First-principles data

* Hf₅Au₃ (space group P4/mmm, No. 123): HSE06 conventional cell volume (8 atoms) 162.0 Å³
* NbPd₂Pt (space group P4/mmm, No. 123): PBEsol conventional cell volume 60.62 Å³, number of formula units Z 1
* Sr₂TeS (space group P4/mmm, No. 123): MACE-MPA-0 (machine-learned potential) conventional cell volume 132.7 Å³, number of formula units Z 1
* Cr₃B₄ (space group Immm, No. 71): r²SCAN conventional cell volume (Z = 2) 110.2 Å³
* Sc₃InSe₆ (space group P6̄m2, No. 187): r²SCAN+rVV10 conventional cell volume 262.3 Å³, number of atoms in the cell 10, volume per atom 26.23 Å³
* MAX-phase Hf₂AlC: r²SCAN conventional cell volume 132.3 Å³, number of formula units Z 2
* LaY₃Rh₄ (space group Cm, No. 8): HSE12+SOC conventional cell volume 343.3 Å³, number of atoms in the cell 16, volume per atom 21.46 Å³
* CsRbH2 (space group P4/mmm): SevenNet-0 (machine-learned potential) conventional cell volume (4 atoms) 121.5 Å³
* Sr3In (space group Immm): r²SCAN conventional cell volume 349.0 Å³, number of atoms in the cell 8
* Ce₃In (space group Pm3̄m, No. 221): PBE conventional cell volume 113.4 Å³, number of formula units Z 1
* CaY2Te4 (space group P2/m): r²SCANh conventional cell volume 244.0 Å³, number of formula units Z 1
* CsBi2 (space group Fd-3m): PBEsol conventional cell volume (Z = 8) 887.3 Å³
* Zr₇PtSi₈ (space group Cm, No. 8): PBEsol conventional cell volume 548.2 Å³, number of formula units Z 2, volume per atom 17.13 Å³
* FeCo₃B₂ (space group Fmm2, No. 42): PBEsol conventional cell volume (24 atoms) 203.6 Å³
* Mo₄Al (space group I4/m, No. 87): PBEsol conventional cell volume (Z = 2) 151.5 Å³
* Mo4S5Te3 (space group Pm): PET-MAD-S 1.6+D3(BJ) (machine-learned potential) conventional cell volume 247.9 Å³, number of atoms in the cell 12